DFT results

r2SCAN+rVV10 gives TiAl(101) on Si-ended RuSi(111) (caesium chloride structure) (remark: this method failed its lab check) a reversible work per unit area to separate the interface into two free surfaces of 3.13 J/m2, a W_adh (upper limit 2 × metal surface energy) of 3.13 J/m2 and a contact angle of 58 deg.

r2SCAN+rVV10 predicts that P-3m1 Mg3Sb2(10-11) on I-42d CuInSe2(110) has a work per unit area to separate the interface into two free surfaces of 0.587 J/m2, a minimum distance across the interface d_min of 2.51 Å and an interface dipole Δ of -1.33 eV.

r2SCAN+rVV10 predicts that bcc Na(111) on top of α-Ga(001) has a work per unit area to separate the interface into two free surfaces of 1.11 J/m2, a minimum distance across the interface d_min of 2.77 Å and an interfacial contact potential of -1.55 eV.

r2SCAN+rVV10 gives body-centered tetragonal In(001) on top of cubic LaS(100) a work per unit area to separate the interface into two free surfaces of 1.15 J/m2, a minimum distance across the interface d_min of 3.38 Å and an interfacial contact potential of 2.07 eV.

r2SCAN+rVV10 predicts that rhombohedral CaSnF6(11-20) on top of tetragonal YPO4(110) has a work per unit area to separate the interface into two free surfaces of 1.00 J/m2, a minimum distance across the interface d_min of 2.02 Å and an interface dipole Δ of -0.60 eV.

r2SCAN+rVV10 predicts that cubic ScS(100) on top of rutile IrO2(110) has a work per unit area to separate the interface into two free surfaces of 3.88 J/m2, a minimum distance across the interface d_min of 2.06 Å and an interfacial contact potential of -3.11 eV.

r2SCAN+rVV10 predicts that cubic InSb(110) on top of orthorhombic LaGaO3(100) has a work per unit area to separate the interface into two free surfaces of 0.714 J/m2, a minimum distance across the interface d_min of 2.12 Å and an interface dipole Δ of 0.374 eV.

r2SCAN+rVV10 gives bcc Nb(110) on top of β-WP2(010) a work per unit area to separate the interface into two free surfaces of 4.08 J/m2, a minimum distance across the interface d_min of 2.40 Å and an interfacial contact potential of -0.43 eV.

r2SCAN+rVV10 gives body-centered tetragonal In(101) on top of trigonal Te(10-10) (remark: this method failed a lab check: work of separation) a work per unit area to separate the interface into two free surfaces of 0.65 J/m2.

r2SCAN+rVV10 predicts that Pm-3n V3Sb(110) on Fm-3m LaS(100) has a work per unit area to separate the interface into two free surfaces of 2.59 J/m2, a minimum distance across the interface d_min of 2.33 Å and an interfacial contact potential of 1.78 eV.

r2SCAN+rVV10 predicts that tetragonal CdZnTe2(100) [zincblende (110)] on top of chalcopyrite AgAlTe2(110), coincidence cell 4 has a reversible work per unit area to separate the interface into two free surfaces of 0.21 J/m2, a closest atomic contact across the interface of 2.71 Å and an interface dipole Δ of -0.10 eV.

r2SCAN+rVV10 predicts that P6/mmm TaB2(10-12) on P-62m Pt2Ge(10-11) has a work per unit area to separate the interface into two free surfaces of 4.17 J/m2, a minimum distance across the interface d_min of 2.05 Å and an interfacial contact potential of -1.07 eV.

r2SCAN+rVV10 gives Fm-3m NiSi2(110) on Fm-3m LiBr(100) (remark: this method failed a lab check: work of separation) a work per unit area to separate the interface into two free surfaces of 0.29 J/m2.

r2SCAN+rVV10 gives cubic HfW2(100) on top of orthorhombic TiSi(110) a work per unit area to separate the interface into two free surfaces of 4.17 J/m2, a minimum distance across the interface d_min of 2.44 Å and an interfacial contact potential of -0.215 eV.

r2SCAN+rVV10 predicts that tetragonal ZnSiAs2(101) on top of tetragonal CuGaSe2(101), coincidence cell 2 has a reversible work per unit area to separate the interface into two free surfaces of 0.81 J/m2, a closest atomic contact across the interface of 2.40 Å and an interface dipole Δ of 0.15 eV.

r2SCAN+rVV10 predicts that bcc W(111) on top of orthorhombic Ag3AsS4(010) (remark: this method failed a lab check: work of separation) has a work per unit area to separate the interface into two free surfaces of 3.06 J/m2.

r2SCAN+rVV10 gives hexagonal Zr3Al3C5(0001) on top of sillenite Bi12GeO20(110) (remark: this method failed a lab check: work of separation) a work per unit area to separate the interface into two free surfaces of 2.29 J/m2.

r2SCAN+rVV10 predicts that Ga(010) on AlF3(11−20) (rhombohedral trifluoride structure) (remark: this method failed a lab check: a work of adhesion's change between two substrates) has a reversible work per unit area to separate the interface into two free surfaces of 0.35 J/m2, a W_adh (upper limit 2 × metal surface energy) of 0.35 J/m2 and a contact angle of 138 deg.

r2SCAN+rVV10 gives monoclinic AlNbO4(001) on top of cubic SrO(100) a work per unit area to separate the interface into two free surfaces of 0.85 J/m2, a minimum distance across the interface d_min of 1.89 Å and an interface dipole Δ of 2.28 eV.

r2SCAN+rVV10 gives α-Pt2Si(100) on top of trigonal BaMg2Bi2(10-11) (remark: this method failed a lab check: work of separation) a work per unit area to separate the interface into two free surfaces of 1.45 J/m2.

r2SCAN+rVV10 gives Fm-3m CaF2(110) on P41212 MgAs4(100) a work per unit area to separate the interface into two free surfaces of 0.563 J/m2, a minimum distance across the interface d_min of 1.94 Å and an interface dipole Δ of -1.22 eV.

r2SCAN+rVV10 predicts that cubic ZrC(100) on top of X1-La2SiO5(10-1) (remark: this method failed a lab check: work of separation) has a work per unit area to separate the interface into two free surfaces of 0.971 J/m2.

r2SCAN+rVV10 gives rhombohedral Al2O3(0001) on top of cubic GaAs(111)A, coincidence cell 2 a work per unit area to separate the interface into two free surfaces of 1.10 J/m2, a minimum distance across the interface d_min of 2.16 Å and an interface dipole Δ of -1.87 eV.

r2SCAN+rVV10 gives cubic KBr(110) on top of monoclinic V2O5(001) a work per unit area to separate the interface into two free surfaces of 0.24 J/m2, a minimum distance across the interface d_min of 2.61 Å and an interface dipole Δ of -1.18 eV.

r2SCAN+rVV10 gives bcc W(111) on top of rhombohedral As(0001) a work per unit area to separate the interface into two free surfaces of 2.81 J/m2, a minimum distance across the interface d_min of 2.56 Å and an interfacial contact potential of -0.12 eV.

r2SCAN+rVV10 predicts that cubic NaF(100) on top of rhombohedral CuRhO2(10-14) has a work per unit area to separate the interface into two free surfaces of 0.458 J/m2, a minimum distance across the interface d_min of 2.22 Å and an interface dipole Δ of -1.38 eV.

r2SCAN+rVV10 predicts that fcc Ag(100) on top of orthorhombic BaGeO3(001) (remark: this method failed a lab check: work of separation) has a work per unit area to separate the interface into two free surfaces of 0.630 J/m2.

r2SCAN+rVV10 gives tetragonal Y2BiO2(001) on top of orthorhombic Ni3B(010) a work per unit area to separate the interface into two free surfaces of 3.12 J/m2, a minimum distance across the interface d_min of 2.56 Å and an interfacial contact potential of -0.908 eV.

r2SCAN+rVV10 predicts that orthorhombic Sr2PdO3(001) on top of orthorhombic MoO3(100) has a work per unit area to separate the interface into two free surfaces of 0.884 J/m2, a minimum distance across the interface d_min of 2.55 Å and an interface dipole Δ of -3.64 eV.

r2SCAN+rVV10 gives rhombohedral NaHoS2(0001) on top of cubic GaAs(111)A, coincidence cell 3 a work per unit area to separate the interface into two free surfaces of 0.697 J/m2, a minimum distance across the interface d_min of 2.66 Å and an interface dipole Δ of -2.82 eV.

r2SCAN+rVV10 predicts that Fm-3m Au(111) on P63mc ZnO(11-20) (remark: this method failed a lab check: work of separation) has a work per unit area to separate the interface into two free surfaces of 1.12 J/m2.

r2SCAN+rVV10 gives cubic RbCaF3(100) on top of hexagonal MoTe2(0001) a work per unit area to separate the interface into two free surfaces of 0.275 J/m2, a minimum distance across the interface d_min of 3.34 Å and an interface dipole Δ of -0.226 eV.